Calculated properties

## YAgPd6O8 (Pm-3)
r²SCAN results
perceptual lightness L*: 66
a*: 6
yellowness (b*): 1
C*_ab: 6

## GdY3V4O16 (C222)
r²SCAN results
ω_max: 966 1/cm
highest Γ-point LO phonon wavenumber: 955 1/cm
average phonon frequency: 387 1/cm
Debye temperature from the first moment of the phonon density of states: 743 K
largest gap in the phonon spectrum: 265 1/cm
vibrational energy at 0 K: 72.1 meV atom⁻¹

## ZnRu2Ba2Sb4 (I4/mmm)
r²SCAN results
magnetization M: 0.00 Bohr magnetons per atom

## GaCoPt (C2/m)
PBEsol+DMFT results
computed band gap: 0.00 eV

## Ti2LaNaO6 (R3)
vdW-DF-C09 results
remark: doubtful: it includes the strain energy of another functional's geometry
heat of formation: -3.46 eV/atom

## La5P4F (I4)
r2SCAN+rVV10 results
modulus of rigidity (G): 40.7 GPa
Young's modulus: 101 GPa
Poisson's ratio ν: 0.24
density ρ: 5.31 g/cc
bulk modulus (K): 64.6 GPa
elastic anisotropy index Aᵁ: 0.92

## FeBi2SbO8 (Cmmm), recoil-free γ-ray resonance absorption by antimony-121
r²SCAN results
δ_IS (Sb, rel. to InSb): 7.26 mm/s
electric quadrupole interaction parameter eQV_zz for antimony: -2.39 mm/s
V_zz(Sb): 5.46 ×10²¹ V/m²
antimony electric field gradient (EFG) asymmetry parameter: 0.74

## BaTa(PO4)2 (C2/m)
r²SCAN results
electron effective mass for density of states calculations: 3.9 m_0
effective density of states at the conduction band edge at 300 K: 1.9e+20 cm⁻³
energy distance to the next-lowest conduction band with the same spin orientation: 0.12 eV
hole effective mass m_h*: 15 m_0
hole DOS effective mass: 18 m_0
VB effective density of states at 300 K: 1.9e+21 cm⁻³

## α-MoGe2 (001)/tetragonal InGaSb2 (100) [zincblende (110)]
r2SCAN+rVV10 results
remark: this method failed a lab check: work of separation
work per unit area to separate the interface into two free surfaces: 2.02 J/m²

## diamond cubic Sn, +1% isotropic strain within the (110) plane
PBEsol results
lowest zone-center optical phonon frequency (negative if imaginary): 179.6 1/cm

## Zn3PdSc4 (P4/mmm)
r²SCAN results
free-carrier plasma energy without interband screening: 4.45 eV
minimum unscreened plasma energy over polarizations: 4.03 eV
lowest plasmon frequency: 13.36 eV
−ε_1/ε_2 at 633 nm: 0.17
solar-weighted absorptance of an optically thick sample: 46 %
luminous transmittance of a 10 nm thick film: 36 %

## orthorhombic Ti3Bi4O12 (Aea2)
r²SCAN results
spontaneous polarization: 64.1 μC/cm²
upper limit of the energy barrier to polarisation reversal: 24.0 meV atom⁻¹
upper bound on the polar well depth: 24.0 meV atom⁻¹
upper bound on the ideal switching field: 7.2 MV/cm
excess energy of the non-polar reference phase over the polar crystal: 24.0 meV atom⁻¹
experiment: Ti3Bi4O12 (ferroelectric monoclinic B1a1, Pc): spontaneous polarisation 50 μC/cm²

## InNiRhMg (F-43m)
r2SCAN-L results
computed band gap: 0.00 eV

## HgSnS2 (P-3m1)
PET-OMAD-S (machine-learned potential) results
heat of formation: -0.28 eV/atom

## SrCa2MgAu4 (R-3m)
r²SCAN results
worst-axis ρ_0λ: 19.0 ×10⁻¹⁶ Ω m²

## Cu2HgSnSe3Te (Cm), -0.5% biaxial strain in the (010) plane
HISS+SOC results
remark: doubtful
computed band gap: 0.49 eV

## Re (0001) on a TaN-terminated Ta2N (10−11) substrate
r2SCAN+rVV10 results
reversible work per unit area to separate the interface into two free surfaces: 3.59 J/m²
adhesion energy W_ad (capped at twice the metal's surface energy): 3.59 J/m²
Young–Dupré contact angle: 83.2 °
separation between the metal and substrate slabs: 2.11 Å

## monoclinic ZrO2 (P21/c), Mg on Zr's site next to Y on Zr's site
r²SCAN results
E(d = 4.56 Å) − E(nearest pair) for q = -3 (lowest found): -0.03 eV

## AgDySe2 (I4_1md)
r2SCAN+rVV10 results
heat of formation: -1.40 eV/atom

## C21H15N3O (P-1)
r2SCAN+rVV10 shifted to the HSE06 gap results
refractive index for 589 nm light polarised at an angle of 27° to the b-axis: 1.64
refractive index n for 589 nm light polarised at 23° to the c axis: 2.06
index of refraction at 589 nm along a principal axis tilted 32° from a: 2.41

## Co7V (P-6m2)
r²SCAN results
V_zz(V): -1.10 ×10²¹ V/m²
vanadium electric field gradient (EFG) asymmetry parameter: 0.00
V quadrupolar coupling constant C_Q (absolute value): 1.38 MHz
max. NQR freq. (V): 0.295 MHz

## GeTeSe (P1), temp. 300 K
r2SCAN+rVV10 results
phononic part of the thermal conductivity for heat flow along the crystallographic a axis: 4.8 W/(m·K)
phonon thermal conductivity along b: 1.6 W/(m·K)
lattice part of the thermal conductivity along c: 0.75 W/(m·K)

## orthorhombic NiGe (101)/hexagonal TaSi2 (10-11)
r2SCAN+rVV10 results
work per unit area to separate the interface into two free surfaces: 3.12 J/m²
minimum interfacial distance: 2.13 Å
contact potential difference V_CPD: 0.02 eV

## Ag5AsSe4 (P1), hole carriers
HSE06 with spin–orbit coupling results
maximum power factor per unit relaxation time (PF/τ) at 300 K: 6.6 ×10¹⁰ W/(m K² s)
maximum power factor per unit relaxation time (PF/τ) at 600 K: 15 ×10¹⁰ W/(m K² s)
maximum power factor per unit relaxation time (PF/τ) at 900 K: 20 ×10¹⁰ W/(m K² s)